When In1 Y5 (P4/mmm, tetragonal) is calculated with optB88-vdW, the V/N is 30.0 Å³/atom.
We ran r²SCAN on P4 Sc2 Ti1 Zr1 (P2/m, monoclinic) and found that its V/N is 17.8 Å³/atom.
We ran r²SCAN+rVV10 on Ca3 I8 K2 (C2/m, monoclinic) and found that its V/N is 44.4 Å³/atom.
We ran r²SCAN+rVV10 on Cs3 Pu1 S3 (P-1, triclinic) and found that its V/N is 40.4 Å³/atom.
When In3SbSe2 (Immm) (at 0.5 GPa) is calculated with LDA, the V/N is 24.6 Å³/atom.
When Br6 Ca1 Rb1 Sb1 (P312, trigonal) is calculated with HSE, the V/N is 40.4 Å³/atom.
We ran r²SCAN on Cr5 Ga2 V1 (P-4m2, tetragonal) and found that its V/N is 12.1 Å³/atom.
When Zr4N3O (Cmmm) is calculated with LDA, the V/N is 11.6 Å³/atom.